Computed values

Formula	Symmetry	Functional	SC transition temperature (mu star = 0.10) [K]	SC transition temperature (mu star = 0.16) [K]
AlZn	R$\bar{3}$m	r2SCAN	1.0	0.19
Sc$_{3}$GeS$_{2}$	Immm	r2SCAN	0.00	0.00
GaHf$_{4}$Ge	I422	r2SCAN	0.21	0.00
Ti$_{3}$CSe	Cmcm	r2SCAN	0.53	0.00
ZnY$_{4}$Te$_{3}$	Cmmm	PBEsol with spin–orbit coupling	0.00	0.00
CuIrMg$_{4}$	I422	PBEsol with spin–orbit coupling	0.00	0.00
Hf2ZrN	Cmmm	PBEsol with spin–orbit coupling	0.00	0.00
Mo$_{2}$Si	I4/mcm	r2SCAN	7.0	3.5
YPdCuSi2	I-4m2	r2SCAN	0.00	0.00
ZnPt$_{2}$PdSc$_{4}$	R$\bar{3}$m	r2SCAN	1.4	0.55
Hf4CN3	Pm-3m	PBEsol with spin–orbit coupling	4.9	1.8
ZnIrNiTi	I$\bar{4}$m2	PBEsol with spin–orbit coupling	0.00	0.00
PdHf$_{2}$	I4/mmm	r2SCAN	0.24	0.00